DFT results

According to r2SCAN+D3(BJ), Re₃S₃Se₂Te (space group Cm) has a volume of the conventional unit cell (18 atoms) of 358.5 Å³ and a volume per atom of 19.92 Å³.